Calculated properties

PbCs6S4 in P63mc was studied in r²SCAN+rVV10, where its mean force-constant self-term for Cs equals 29 N/m, its mean force-constant self-term for Pb equals 90 N/m and its mean force-constant self-term for S equals 43 N/m.
Within r2SCAN, CoLiK2H6 in P-3m1 is found to have a mean force-constant self-term for K of 34 N/m, a mean force-constant self-term for Li of 74 N/m, a mean force-constant self-term for Co of 463 N/m and a mean force-constant self-term for H of 81 N/m.
rock-salt ScSe in Fm-3m was studied in r2SCAN, where its mean force-constant self-term for Sc equals 71 N/m and its mean force-constant self-term for Se equals 130 N/m.
NiMg2O3 in C2/m was studied in r²SCAN+U, where its mean force-constant self-term for Mg equals 189 N/m, its mean force-constant self-term for Ni equals 206 N/m and its mean force-constant self-term for O equals 195 N/m.
Within r2SCAN, AuMgLaP2 in P3m1 is found to have a mean force-constant self-term for La of 120 N/m, a mean force-constant self-term for Mg of 84 N/m, a mean force-constant self-term for Au of 42 N/m and a mean force-constant self-term for P of 118 N/m.
CuBiOTe in P4/nmm was studied in r2SCAN, where its mean force-constant self-term for Bi equals 102 N/m, its mean force-constant self-term for Cu equals 42 N/m, its mean force-constant self-term for O equals 97 N/m and its mean force-constant self-term for Te equals 93 N/m.
Within r2SCAN, Al4Co3Fe in P4/mmm is found to have a mean force-constant self-term for Fe of 157 N/m, a mean force-constant self-term for Co of 200 N/m and a mean force-constant self-term for Al of 177 N/m.
scheelite-type WBaO4 in I41/a was studied in r2SCAN, where its mean force-constant self-term for Ba equals 97 N/m, its mean force-constant self-term for W equals 1042 N/m and its mean force-constant self-term for O equals 260 N/m.
Within r²SCAN+rVV10, MgHg3Te4 in P-43m is found to have a mean force-constant self-term for Mg of 79 N/m, a mean force-constant self-term for Hg of 62 N/m and a mean force-constant self-term for Te of 101 N/m.
Within r2SCAN, ScNb3P6O24 in R3 is found to have a mean force-constant self-term for Sc of 280 N/m, a mean force-constant self-term for Nb of 566 N/m, a mean force-constant self-term for P of 993 N/m and a mean force-constant self-term for O of 359 N/m.
Within r2SCAN, Sc3SnC in Pm-3m is found to have a mean force-constant self-term for Sc of 143 N/m, a mean force-constant self-term for Sn of 99 N/m and a mean force-constant self-term for C of 182 N/m.
MgFeP4O12 in C2/c was studied in r²SCAN+U, where its mean force-constant self-term for Mg equals 155 N/m, its mean force-constant self-term for Fe equals 177 N/m, its mean force-constant self-term for P equals 1045 N/m and its mean force-constant self-term for O equals 400 N/m.
IrLa2LiO6 in P21/c was studied in r2SCAN, where its mean force-constant self-term for Li equals 49 N/m, its mean force-constant self-term for La equals 158 N/m, its mean force-constant self-term for Ir equals 684 N/m and its mean force-constant self-term for O equals 172 N/m.
In2MgTe4 in I-4 was studied in r²SCAN+rVV10, where its mean force-constant self-term for Mg equals 78 N/m, its mean force-constant self-term for In equals 115 N/m and its mean force-constant self-term for Te equals 95 N/m.
MgB2O4 in C2/c was studied in r2SCAN, where its mean force-constant self-term for Mg equals 164 N/m, its mean force-constant self-term for B equals 513 N/m and its mean force-constant self-term for O equals 392 N/m.
KRhF6 in R-3 was studied in r2SCAN, where its mean force-constant self-term for K equals 25 N/m, its mean force-constant self-term for Rh equals 895 N/m and its mean force-constant self-term for F equals 145 N/m.